NaAg$_3$Li$_2$Sb$_2$ [P3m1, trigonal] by DFT-PBEsol (remark: doubtful: the cell and its end members may not have kept one structure) -> mixing enthalpy with respect to P63/mmc Na$_2$LiSb and P63/mmc Ag$_2$LiSb -2.110 meV atom⁻¹
Fe$_2$VAl [P4/mmm, tetragonal] by DFT-r2SCAN -> unscreened plasma frequency 2.09 eV, root-mean-square Fermi velocity 2.43 ×10⁵ m/s, λ × ρ$_0$ 38.9 ×10⁻¹⁶ Ω m², min. plasma freq. 1.63 eV, ħω_p (max) 2.29 eV, product of resistivity and electron mean free path along the most favourable axis 31.6 ×10⁻¹⁶ Ω m²